Computed values

[r²SCAN+rVV10] C12H15Cl2NO4 (space group P-1): V_zz(N) = -3.14 ×10²¹ V/m², EFG asymmetry parameter η at the N site = 0.82, magnitude of C_Q(N) = 1.55 MHz, highest nuclear quadrupole resonance frequency of nitrogen = 1.48 MHz
[r²SCAN] Pd3Zr2Ca (space group P4/mmm): partial DOS of Ca 3d states at E_F per eV and Ca atom = 0.44, partial DOS of Zr 4d states at E_F per eV and Zr atom = 1.20, partial DOS of Pd 4d states at E_F per eV and Pd atom = 0.21
[r²SCAN] Pt9Si2Sb (space group P4/mmm): mass per unit volume = 17.5 g/cc
[r²SCAN with HSE06 band edges] Zn2TiO4 (space group P4322), interstitial Ti (remark: further charges may be stable): transition level ε(+4/+3) measured from the VBM = 2.98 eV, transition level ε(+4/+3) measured down from the CBM = 1.18 eV